| Crystal | Symmetry | System | Functional | Remark | Result |
|---|---|---|---|---|---|
| amorphous Ge38Sb19S43 | - | - | r2SCAN+rVV10 | a learned potential made the glass | harmonic heat capacity (500 K) 0.375 J/(g K); harmonic heat capacity (600 K) 0.379 J/(g K) |
| AuBr₂ | P1̄, #2 | - | HSE | - | theoretical least direct gap 1.46 eV |
| Ca₂PtZn | Amm2, #38 | - | PET-OMAD-S (machine-learned potential) | - | shear modulus (Hill average) 22.47 GPa; Young's modulus (Hill average) 58.38 GPa; Poisson's ratio (Hill average) 0.299; longitudinal speed of sound in a polycrystal 3.613 km/s; transverse speed of sound in a polycrystal 1.935 km/s; elastic Debye temperature 224.4 K |
| C₈H₂₄Cl₄N₂Pb | Cmc2₁, #36 | - | r2SCAN shifted to the HSE06 gap + spin-orbit coupling | - | refractive index at long wavelengths 1.71; electronic permittivity 2.91; refractive index at 589 nm 1.75; birefringence at long wavelengths 0.039; birefringence at 589 nm 0.056; Abbe number 17 |
| Ba₂Ga₂O₅ | C2/m, #12 | - | r²SCAN | - | density 6.076 g/cm³; mean distance to the nearest neighbour 2.041 Å; lattice constant a 10.79 Å; lattice constant b 4.037 Å; lattice constant c 6.368 Å; β of the conventional cell 103.1 ° |
| MoSBr | F4̄3m, #216 | temperature: 900, bands: hse06, carriers: electrons, doping: 19 | perturbation theory (r2SCAN) | - | electronic permittivity, as AMSET was given it 7.5 |
| CuSc₅Se₈ | F4̄3m, #216 | - | r²SCAN | - | electron density of states mass 0.88 m_e; effective density of conduction states at 300 K 2.1e+19 per cm³; distance to the next conduction band 0.04 eV; hole mass 1.7 m_e; hole density of states mass 4.2 m_e; effective density of valence states at 300 K 2.2e+20 per cm³ |
| HfPd4Zn5 | P4/mmm | (110) surface, 4.4 Å film | HSE | doubtful: it includes the strain energy of another functional's geometry | surface energy 1.31 J/m² |